First-principles data

Within DD-RSH-CAM, Cd on C's site in 4H-SiC in P63mc (site 2b at 1/3 2/3 0.44) (remark: further charges may be stable) is found to have a (0/+1) level relative to the valence band maximum of 2.02 eV, a (0/+1) level's depth below the conduction band minimum of 1.34 eV, a (-1/0) level relative to the valence band maximum of 2.79 eV, a (-1/0) level's depth below the conduction band minimum of 0.56 eV, a (-2/-1) level relative to the valence band maximum of 3.21 eV and a (-2/-1) level's depth below the conduction band minimum of 0.15 eV. Within r2SCAN with HSE06 band edges, a Pt dopant on a Zr site in orthorhombic zirconium oxide in #29 is found to have a (-2/-1) level relative to the valence band maximum of 3.04 eV, a (-2/-1) level's depth below the conduction band minimum of 2.45 eV, a (-4/-2) level relative to the valence band maximum of 3.91 eV and a (-4/-2) level's depth below the conduction band minimum of 1.59 eV. I on Se's site in Sn2P2Se6 in P21/c (site 4e at 0.1 0.19 0.94) was studied in DD-RSH-CAM, where its (-1/+1) level relative to the valence band maximum equals 1.22 eV and its (-1/+1) level's depth below the conduction band minimum equals 0.51 eV. An O dopant on a P site in CuPt-ordered In₀.₅Ga₀.₅P (site 3a at 0 0 0.62) was studied in hybrid DFT (HSE06), where its (0/+1) level relative to the valence band maximum equals 1.22 eV, its (0/+1) level's depth below the conduction band minimum equals 0.27 eV, its (-1/0) level relative to the valence band maximum equals 1.27 eV and its (-1/0) level's depth below the conduction band minimum equals 0.21 eV.